Calculated properties

We ran DFT (LDA) on C3NH5Br (P-1) (remark: doubtful: it relaxed to a cell whose proportions differ from the given one's by over 8%) and found that its unit cell volume (Z = 2) is 196.3 Å³. When RbCdIrBrCl5 (No. 1) is calculated with DFT-PBEsol, the unit cell volume is 269.0 Å³ and the number of atoms in the cell is 9. When cubic cesium cadmium chloride is calculated with DFT-PBEsol, the unit cell volume is 141.3 Å³ and the number of formula units Z is 1. When the calcium lead sulfide CaPb4S5 (No. 87) is calculated with TM, the unit cell volume is 512.0 Å³, the number of atoms in the cell is 20 and the volume per atom is 25.60 Å³. When Cd3GeO (No. 221) is calculated with DFT-PBEsol, the unit cell volume (5 atoms) is 93.53 Å³. When Pd6CuAuIn2 (P-1) is calculated with DFT-PBEsol, the unit cell volume is 308.4 Å³ and the number of formula units Z is 2. We ran DFT-r2SCAN on the francium mercury fluoride Fr2HgF5 (No. 123) and found that its unit cell volume (8 atoms) is 197.7 Å³. When TlSbF6 (R-3m) is calculated with r2SCAN+rVV10, the unit cell volume (hexagonal axes) is 384.5 Å³ and the number of formula units Z is 3.